DFT results

K4Y3SbSe8 (R-3m) by r²SCAN+rVV10 (remark: without LO-TO splitting) -> ω_max(Γ) 211 cm^-1
A15 V3Pt, under biaxial strain of +0.8% in the (001) plane by CHGNet 0.3.0 (machine-learned potential) (remark: without LO-TO splitting) -> ω_max(Γ) 174 cm^-1
Fe2Ga3 (P-3m1) by GGA-PBEsol (remark: without LO-TO splitting) -> ω_max(Γ) 304 cm^-1
TlAuI2 (C2/m) by B1WC (remark: without LO-TO splitting) -> ω_max(Γ) 205 cm^-1
LiIrBi2O6 (R3), under biaxial strain of -2.4% in the (11-20) plane by r²SCAN (remark: without LO-TO splitting) -> ω_max(Γ) 643 cm^-1
ordered Cd0.5Zn0.5S (Cm) by r²SCAN (remark: without LO-TO splitting) -> ω_max(Γ) 322 cm^-1
ordered CuGa0.5Al0.5Se2 (I-4), applied [110]–[001] shear of +5.4% by HSE (remark: without LO-TO splitting) -> ω_max(Γ) 360 cm^-1
ScNb3O6 (R-3c) by r²SCANh (remark: without LO-TO splitting) -> ω_max(Γ) 725 cm^-1
Ti2ZnGa5 (Cmmm) by r²SCAN (remark: without LO-TO splitting) -> ω_max(Γ) 276 cm^-1
T2-MgAl2C2 by GGA-PBEsol (remark: without LO-TO splitting) -> ω_max(Γ) 651 cm^-1
hexagonal perovskite Ba5Ta4O15, under biaxial strain of +2% in the (0001) plane by r²SCAN (remark: without LO-TO splitting) -> ω_max(Γ) 848 cm^-1
TiIr (Cmmm) by HSE (remark: without LO-TO splitting) -> ω_max(Γ) 326 cm^-1
AuAgSn (F-43m) by GGA-PBEsol (remark: without LO-TO splitting) -> ω_max(Γ) 142 cm^-1
CH5NO2 (Pc), at a pressure of 2 GPa by HSE06+D3(BJ) (remark: without LO-TO splitting) -> ω_max(Γ) 3310 cm^-1
In3GaAl2P6 (P3m1) by r²SCAN (remark: without LO-TO splitting) -> ω_max(Γ) 454 cm^-1
Mn3Pt4Cu (P4/mmm) by GGA-PBEsol (remark: not the ground state; without LO-TO splitting) -> ω_max(Γ) 261 cm^-1